{"formula": "Ra2CuO3", "sg": "Immm, No. 71", "xc": "r2SCAN+U", "formation energy from the elements [eV atom⁻¹]": -2.08}
{"formula": "non-crystalline As–Se–S (13 at.% As, 58 at.% Se and 29 at.% S)", "xc": "r2SCAN+rVV10", "remark": "a learned potential made the glass; this method failed its lab check; its conductivities tend to be low", "Allen–Feldman κ at 100 K [W/m·K]": 0.121, "Allen–Feldman κ at 150 K [W/m·K]": 0.127, "Allen–Feldman κ at 200 K [W/m·K]": 0.129, "Allen–Feldman κ at 250 K [W/m·K]": 0.130, "Allen–Feldman κ at 400 K [W/m·K]": 0.131, "Allen–Feldman κ at 500 K [W/m·K]": 0.131}
{"formula": "Cu2ZnHfS4", "sg": "I-42m", "case": "+1.6% biaxial strain in the (001) plane", "xc": "HSE12s+SOC", "calculated E_g^dir [eV]": 2.495}
{"formula": "tungsten(IV) telluride", "sg": "R3m, No. 160", "xc": "PBEsol on HSE06 bands + spin-orbit coupling", "hole mobility perpendicular to the c axis at 300 K [cm2/V·s]": 786.7, "hole drift mobility μ_p (∥ c, T = 300 K) [cm2/V·s]": 3.816, "mean μ_p within the strained plane at T = 300 K [cm2/V·s]": 786.7, "hole drift mobility perpendicular to the plane of strain (T = 300 K) [cm2/V·s]": 3.816}
{"formula": "non-crystalline TiPbOx (Ti:Pb = 92:8)", "xc": "r2SCAN+rVV10", "remark": "a learned potential made the glass", "density d [g/cm³]": 4.40}
{"formula": "Mo2O5", "sg": "I-4", "xc": "r2SCAN", "formation energy from the elements [eV atom⁻¹]": -2.08}
{"formula": "Sr4Zn3Ge", "sg": "Pmm2, No. 25", "xc": "r2SCAN", "elastic constant C11 [GPa]": 64.9, "elastic constant C12 [GPa]": 17.6, "elastic constant C13 [GPa]": 19.6, "elastic constant C22 [GPa]": 50.9, "elastic constant C23 [GPa]": 21.5, "elastic constant C33 [GPa]": 35.3}
{"formula": "MnCoGe", "sg": "Ima2", "xc": "r2SCAN", "Mn 3d PDOS at E_F (states/eV/Mn atom)": 0.25, "Co 3d PDOS at E_F (states/eV/Co atom)": 0.37, "Ge 4s PDOS at E_F (states/eV/Ge atom)": 0.029, "Ge 4p PDOS at E_F (states/eV/Ge atom)": 0.16}
{"formula": "tungsten(V) oxytrichloride", "sg": "P42/mnm, No. 136", "xc": "r2SCAN+U+rVV10", "critical temperature for antiferromagnetic order [K]": 10, "mean-field ordering temperature [K]": 36, "Curie–Weiss temperature [K]": 31, "magnon bandwidth [meV]": 35, "spin-wave velocity v_sw (maximum) [km s⁻¹]": 1.3, "lowest spin-wave speed c_min [km s⁻¹]": 0.86}
{"formula": "Rb4Ca3H10", "sg": "I4/mmm, No. 139", "xc": "r2SCAN", "Rb root mean square displacement (1D RMSD) at 0 K [Å]": 0.057, "Ca root mean square displacement (1D RMSD) at 0 K [Å]": 0.054, "H root mean square displacement (1D RMSD) at 0 K [Å]": 0.174}
{"formula": "VW4Mo2", "sg": "P-1, No. 2", "xc": "r2SCAN", "resistivity–mean free path product along the worst axis [×10⁻¹⁶ Ω m²]": 10.3}
{"formula": "RbSr2BiO5", "sg": "Immm, No. 71", "case": "(100) surface", "xc": "r2SCAN", "surface energy γ [J m⁻²]": 0.74}
{"formula": "CuIn2", "sg": "C2/c, No. 15", "xc": "r2SCAN", "resistivity–mean free path product along the worst axis [×10⁻¹⁶ Ω m²]": 8.63}
{"formula": "AgTaO(SeO3)2", "sg": "Cmcm, No. 63", "case": "free carriers (electrons)", "xc": "HSE06 + spin-orbit coupling", "Seebeck coefficient S at T = 900 K and doping concentration 1e+18 cm⁻³ [μV/K]": -754, "Seebeck coefficient S at T = 900 K and doping concentration 1e+19 cm⁻³ [μV/K]": -556, "Seebeck coefficient S at T = 900 K and doping concentration 1e+20 cm⁻³ [μV/K]": -358, "Seebeck coefficient S at T = 900 K and doping concentration 1e+21 cm⁻³ [μV/K]": -169}
{"formula": "Na3Sr2EuBiSb2", "sg": "Amm2, No. 38", "xc": "r2SCAN+rVV10", "electron effective mass m_n* (density of states) [mₑ]": 0.21, "300 K effective density of conduction-band states N_C [cm⁻³]": 2.5e+18, "energy offset of the next same-spin conduction band [eV]": 0.32, "energy offset to the CBM of the other spin channel [eV]": 0.25, "effective mass of a hole (m*_h) [mₑ]": 10, "m*_DOS,h [mₑ]": 5.6}
{"formula": "NbCoSi", "sg": "Pnma, No. 62", "xc": "r2SCAN + spin-orbit coupling", "remark": "The undoped crystal's own electrons and holes change the coefficient by 10 μV/K or more up to 10²¹ per cm³ at 300 K, up to 10²¹ at 600 K and up to 10²¹ at 900 K, and the second set's often at heavier doping and lower temperature too. Those values, of which some even have their sign reversed, hang on the overlap, and on giving electrons and holes the same relaxation time", "intrinsic electrical conductivity in the c direction divided by the relaxation time at 300 K [×10¹⁸ per Ω m s]": 51, "intrinsic electrical conductivity in the c direction divided by the relaxation time at 600 K [×10¹⁸ per Ω m s]": 54, "intrinsic electrical conductivity in the c direction divided by the relaxation time at 900 K [×10¹⁸ per Ω m s]": 56}
{"formula": "Fm-3m BaF2(111) on Fm-3m Mg2Si(111)", "xc": "r2SCAN+rVV10", "W_sep [J m⁻²]": 1.18, "shortest nearest-neighbor distance across the interface [Å]": 1.97, "interface dipole [eV]": -1.77}
{"formula": "BaAl2As2", "sg": "P21/c", "case": "holes", "xc": "r2SCAN + spin-orbit coupling", "remark": "The undoped crystal's own electrons and holes change the coefficient by 10 μV/K or more up to 10¹⁸ per cm³ at 900 K, and the second set's often at heavier doping and lower temperature too. Those values hang on the gap, and on giving electrons and holes the same relaxation time. r2SCAN usually makes a gap too narrow. HSE06 gives these bands a gap of 1.51 eV", "peak relaxation-time-normalized power factor at 300 K [×10¹⁰ W/(m K² s)]": 9.8, "peak relaxation-time-normalized power factor at 600 K [×10¹⁰ W/(m K² s)]": 18, "peak relaxation-time-normalized power factor at 900 K [×10¹⁰ W/(m K² s)]": 24}
{"formula": "Na4GaCr3O8", "sg": "R-3m, No. 166", "xc": "r2SCAN+U", "average volume of sodium atoms by Bader partitioning [Å³]": 7.5, "average volume of gallium atoms by Bader partitioning [Å³]": 7.2, "average volume of chromium atoms by Bader partitioning [Å³]": 7.8, "average volume of oxygen atoms by Bader partitioning [Å³]": 12.8}
{"formula": "C13H19ClGeN2", "sg": "P-1", "xc": "r2SCAN+rVV10", "unsigned quadrupole coupling constant (QCC) of Cl [MHz]": 25.5, "highest ν_NQR(Cl) [MHz]": 12.8}
{"formula": "Sn5Se7", "sg": "C2/m, No. 12", "xc": "r2SCAN+rVV10", "centroid of the phonon DOS [cm-1]": 112, "Debye temperature from the mean lattice vibrational frequency [K]": 215, "largest phonon band gap [cm-1]": 0, "phonon zero-point energy E_ZP [meV atom⁻¹]": 20.9, "specific heat c_v at 298 K [J/(g K)]": 0.254}
{"formula": "C26H24N2O4", "sg": "P-1, No. 2", "xc": "HSE06", "calculated minimum direct energy gap [eV]": 4.67, "calculated E_g^SOC [eV]": 4.63}
{"formula": "LaFe4Al", "sg": "Cmmm, No. 65", "xc": "r2SCAN", "number of electrons in occupied 5d states per La atom": 2.5, "occupied La 5d band centre relative to E_F [eV]": -2.34, "number of electrons in occupied 4f states per La atom": 0.2, "occupied La 4f band centre relative to E_F [eV]": -1.61, "number of electrons in occupied 3d states per Fe atom": 6.7, "occupied Fe 3d band centre relative to E_F [eV]": -2.41}
{"formula": "γ-lithium tetrathiophosphate", "case": "free carriers (electrons)", "xc": "HSE06 + spin-orbit coupling", "Seebeck coefficient S at T = 600 K and doping concentration 1e+18 cm⁻³ [μV/K]": -683, "Seebeck coefficient S at T = 600 K and doping concentration 1e+19 cm⁻³ [μV/K]": -485, "Seebeck coefficient S at T = 600 K and doping concentration 1e+20 cm⁻³ [μV/K]": -290, "Seebeck coefficient S at T = 600 K and doping concentration 1e+21 cm⁻³ [μV/K]": -108}